Computed values

When AgHfSi₂O₇ (No. 5) is calculated with DFT (r2SCAN), the electron mass (at 20° from the normal to the bc plane) is 3.8 m_e, the electron mass (at 20° from c) is 15 m_e and the electron mass (along b) is 49 m_e.
When LuCoO2 (R-3m) is calculated with r²SCAN+U, the electron mass (in the ab plane) is 0.51 m_e and the electron mass (along c) is 0.85 m_e.
We ran r²SCAN+U on Ce2O2BrCl (P4mm) and found that its electron mass (in the ab plane) is 1.5 m_e and its electron mass (along c) is 3.9 m_e.
When SrBiGaO₄ (No. 63) is calculated with DFT (r2SCAN), the electron mass (along b) is 0.56 m_e, the electron mass (along c) is 0.64 m_e and the electron mass (along a) is 1.7 m_e.
When FeHBr4 (Cc) is calculated with r²SCAN+U+rVV10, the electron mass (at 14° from the normal to the ab plane) is 39 m_e and the electron mass (along b) is 47 m_e.
When Fr₂SeO₃ (No. 164) is calculated with r²SCAN+rVV10, the electron mass (in the ab plane) is 2.3 m_e and the electron mass (along c) is 3.2 m_e.
When NdOCl (No. 129) is calculated with DFT (r2SCAN), the electron mass (in the ab plane) is 0.46 m_e and the electron mass (along c) is 0.71 m_e.
When RbBeInF6 (P21/m) is calculated with DFT (r2SCAN), the electron mass (along b) is 0.57 m_e, the electron mass (at 13° from the normal to the ab plane) is 0.80 m_e and the electron mass (at 13° from a) is 0.92 m_e.
We ran r²SCAN+rVV10 on RbLuGeS₃ (No. 11) and found that its electron mass (along b) is 0.18 m_e, its electron mass (at 19° from [10−1]) is 5.2 m_e and its electron mass (at 4° from [101]) is 14 m_e.
We ran r²SCAN+rVV10 on (H₃O)I·2H₂O (No. 9) and found that its electron mass (along b) is 0.34 m_e, its electron mass (at 2° from c) is 0.35 m_e and its electron mass (at 2° from the normal to the bc plane) is 0.37 m_e.
When NaMnBrCl₂ (No. 63) is calculated with r²SCAN+U, the electron mass (along a) is 0.75 m_e and the electron mass (along b) is 5.3 m_e.
We ran r²SCAN+U on Ba₃ScMo₂O₉ (No. 8) and found that its electron mass (along b) is 4.0 m_e, its electron mass (at 2° from c) is 5.1 m_e and its electron mass (at 2° from the normal to the bc plane) is 22 m_e.
We ran DFT (r2SCAN) on Ba₂Si₃O₈ (No. 4) and found that its electron mass (at 10° from c) is 0.44 m_e, its electron mass (at 10° from the normal to the bc plane) is 0.49 m_e and its electron mass (along b) is 0.52 m_e.
When KNbS6 (Cc) is calculated with DFT (r2SCAN), the electron mass (at 3° from c) is 4.4 m_e, the electron mass (along b) is 12 m_e and the electron mass (at 3° from the normal to the bc plane) is 19 m_e.
We ran DFT (r2SCAN) on TlNpF5 (Immm) and found that its electron mass (along a) is 2.1 m_e.
We ran r²SCAN+rVV10 on C₁₈H₁₂F₄ (No. 2) and found that its electron mass (at 15° from [1−1−1]) is 0.86 m_e, its electron mass (at 19° from c) is 10 m_e and its electron mass (at 20° from [110]) is 23 m_e.